We ran r²SCAN on Zr2Pt2GaBi (I-42d) and found that its frequency of the lowest Γ-point optical mode (negative values denote imaginary frequencies) is 82.05 1/cm, its Tr(κL)/3 at 300 K is 8.656 W/m-K, its lattice contribution to the thermal conductivity normal to the c axis at 300 K is 8.868 W/m-K, its κL,c(300 K) is 8.234 W/m-K and its orientation-averaged phonon thermal conductivity at 300 K for isotopically pure material is 8.741 W/m-K.

We ran r²SCAN on indium niobate (Pnc2) (+1.2% biaxial strain in the (001) plane) and found that its frequency of the lowest Γ-point optical mode (negative values denote imaginary frequencies) is 125.9 1/cm, its orientationally averaged electronic relative permittivity εr,∞ is 4.868 and its n_avg (long-wavelength limit, mean over directions) is 2.206.

We ran r²SCAN on KH2SI (Pmma) and found that its frequency of the lowest Γ-point optical mode (negative values denote imaginary frequencies) is 25.62 1/cm, its orientationally averaged electronic relative permittivity εr,∞ is 2.538 and its n_avg (long-wavelength limit, mean over directions) is 1.593.

We ran GGA-PBEsol on In2Mg (I4/mcm) and found that its frequency of the lowest Γ-point optical mode (negative values denote imaginary frequencies) is 22.38 1/cm.